[DFT (r2SCAN)] V2O5 (Fdd2, no. 43), (110)-oriented surface, outermost layer O, subsurface O and V, from the bulk band edges: CBM depth below vacuum = 5.79 eV; vs expt.: V2O5 (Pmmn): surface electron affinity 6.46 eV
[DFT (r2SCAN)] Ba(O2)3 (C2/c, no. 15), (22-1)-oriented surface, outermost layer O, subsurface half a plane of O, half a plane of O and BaO, from the bulk band edges: CBM depth below vacuum = 4.37 eV